Computed values

With r²SCAN, we obtain for Co$_{3}$Pt (I4/mmm, #139) a ħω_p of 5.93 eV, a root-mean-square Fermi velocity of 4.28 ×10⁵ m/s, a bulk resistivity × electron mean free path of 8.28 ×10⁻¹⁶ Ω m², a lowest plasma frequency ω$_{p}$ of 5.88 eV, a maximum plasma frequency of 5.96 eV and a ρλ along the most favorable axis of 7.79 ×10⁻¹⁶ Ω m². Calculations on Ba$_{2}$ZnSe$_{3}$ (Pnma, #62) with HSE yield a calculated VBM–CBM gap of 2.7 eV. Calculations on Cd$_{4}$HgZnS$_{6}$ (P3m1, #156) with GGA-PBEsol yield a second-order elastic constant C$_{33}$ of 107.0 GPa, a second-order elastic constant C$_{44}$ of 15.86 GPa, a Poisson's ratio ν$_{H}$ in the Hill approximation of 0.368, an aggregate compressional wave velocity V$_{P}$ of 4.080 km/s, a polycrystalline shear wave velocity of 1.865 km/s and an elastic-constant Debye temperature T$_{D}$ of 217.4 K. Calculations on TiTaSnSe$_{6}$ (P3m1, #156) with r²SCAN (remark: doubtful: it includes the strain energy of another functional's geometry) yield a heat of formation of -0.8 eV/atom. Calculations on F-43m SiC (111)B deposited on P-3m1 HfS$_{2}$ (0001) with r2SCAN+rVV10 yield a W$_{sep}$ of 0.694 J/m2, a minimum distance across the interface d$_{min}$ of 2.22 Å and a potential step due to the interface dipole of -0.0587 eV. Calculations on Mg₂MnWO₆ (No. 14) with r2SCAN+U yield a Néel temperature of 8.8 K, a mean-field critical temperature of 12 K, a T$_{CW}$ of -17 K, a bandwidth of spin-wave excitations of 1.5 meV, a highest magnon speed of 1.0 km/s and a slowest magnon speed of 0.42 km/s. With r2SCAN+U, we obtain for AlWO$_{4}$ (P2$_{1}$/c, #14) a heat of formation of -2.6 eV/atom. With GGA-PBEsol, we obtain for TiMoRu$_{6}$ (P4/mmm, #123) a minimum optical phonon frequency ω$_{min}$ at the Γ point (imaginary modes negative) of 126.0 1/cm. With HSEsol, we obtain for HgSc₁₆Ge₇Se₃₂ (No. 215) a heat of formation of -1.4 eV/atom. With r2SCAN+rVV10, we obtain for P6/mmm BaAg$_{5}$ (10-10) deposited on Im-3m W (110), coincidence cell 3 a W$_{sep}$ of 2.73 J/m2, a minimum distance across the interface d$_{min}$ of 2.77 Å and a contact potential across the interface of -0.841 eV. Calculations on KClF$_{6}$ (R-3m, #166) with GGA-PBEsol yield a heat of formation of -1.3 eV/atom. Calculations on La$_{2}$AgAl$_{6}$Si$_{4}$ (R-3m, #166) with r²SCAN yield an interband contribution to ε$_{2}$ at 3 eV of 19 and an interband contribution to ε$_{2}$ at 5 eV of 8.0.